crystal; space group; case; method; result; experiment
zinc(II) fluoride; P3121; -; r2SCAN+U, scaled to measurement; r²SCAN+U emission energy Eem of Mn²⁺ 2.03 eV; -
Hf2N2S; P-3m1; -; r2SCAN+rVV10; magnetization M 0.00 Bohr magnetons per atom; -
hcp elemental magnesium; P63/mmc; +1% (0001) biaxial strain; r2SCAN; "frequency of the lowest Γ-point optical mode (negative values denote imaginary frequencies) 135.3 cm⁻¹; phonon-limited in-plane resistivity ρab at 300 K 4.457 uOhm cm; phonon-limited resistivity along the c axis at 300 K 4.011 uOhm cm; λ 0.238; electron mean free path (EMFP) at 300 K 26.02 nm"; "unstrained Mg (P63/mmc): resistivity = 3.78 μΩ cm (single crystal, along c, at normal temperature), electron–phonon coupling constant = 0.35; unstrained Mg (hcp, P63/mmc): resistivity = 4.5 μΩ cm (in the basal plane, 293 K)"
NbTa2VC4; P4/mmm; -; MACE-MPA-0 (machine-learned potential); "elastic constant C44 162.8 GPa; Poisson's ratio (Hill) 0.253; longitudinal sound speed in the polycrystalline material 7.581 km/s; S-wave velocity of the polycrystalline material 4.360 km/s; elastic Debye temperature θD 653.0 K"; -
ordered Rb0.2Li0.8Br; Cc; -; r2SCAN+rVV10; "density ρ 3.06 g/cm3; energy above the convex hull of competing phases 55 meV per atom; E_coh 3.21 eV/atom"; -
Sr2Pd2Ag; Immm; -; PBEsol with the coupling to phonons; linear specific heat coefficient 4.42 mJ/(mol K²); -
Y2C2HBr; Cm; -; isotropic Eliashberg theory in r2SCAN; isotropic Eliashberg Tc 10.2 K; -
NbO2; Imma; -; PBE+U; DOS near EF (about ±0.4 eV) 0.237 states/eV per atom; -